{"formula": "Ba₈As₅At", "sg": "I4̄", "xc": "r²SCAN+rVV10", "volume of the unit cell (28 atoms) [Å³]": 1016}